formula	space group	functional	result
MoRuSi	P-6m2	r²SCAN	unit cell volume (3 atoms) 41.71 Å³; volume per atom 13.90 Å³
Zn3InAlS6	R3m	PET-OMat-S+D3(BJ) (machine-learned potential)	unit cell volume (hexagonal axes, Z = 3) 665.9 Å³